First-principles data

r2SCAN predicts that CuNO3 (space group R-3c) has a B/G ratio of 3.68, a longitudinal wave velocity of 5.03 km s⁻¹, a transverse elastic wave velocity v_t of 2.24 km s⁻¹, an average acoustic velocity of 2.53 km s⁻¹, a Debye temperature of 351 K and a minimum phonon thermal conductivity of 1.1 W/mK. r2SCAN predicts that Y2IrPd3Ge4 (space group No. 115) has a volume per atom of 18.0 Å3/atom. r²SCAN + SOC gives PbFe3(PO4)(SO4)(OH)6 (space group R3m) a magnetic anisotropy energy density of 0.084 MJ/m³ and a magnetic anisotropy energy (MAE) of 0.045 meV per magnetic atom. LDA gives WSn3S2Se6 (space group No. 156) (remark: doubtful: it includes the strain energy of another functional's geometry) a ΔE_f of -0.18 eV/atom. r2SCAN gives Ba2AgCuS2F2 (space group No. 115) a Kurtz–Perry effective second-harmonic generation coefficient d_KP of 0.44 pm/V, a max. d_SHG (all polarizations parallel) of 0.60 pm/V and a Miller δ of 0.008 pm/V. r2SCAN gives SrIrZnGa2 (space group P4/mmm) a magnetic moment of 0.08 μB/atom. r²SCAN+U shifted to the HSE06 gap predicts that Na2NiO3 (space group No. 70) has a calculated optical absorption onset relative to E_g of 0.21 eV, an E_onset (direct absorption, α = 10/μm) of 2.82 eV, a 589 nm absorption coefficient due to k-conserving transitions of 0.00 per μm and a theoretical maximum power conversion efficiency of a 0.5 μm thick solar cell from direct absorption of 7.6 %. r2SCAN predicts that La2NiScS5 (space group No. 36) has a N_5d(E_F) of La in states/(eV·La atom) of 0.053, a N_4f(E_F) of La in states/(eV·La atom) of 0.013, a N_3d(E_F) of Ni in states/(eV·Ni atom) of 0.49, a N_3d(E_F) of Sc in states/(eV·Sc atom) of 0.12 and a N_3p(E_F) of S in states/(eV·S atom) of 0.053.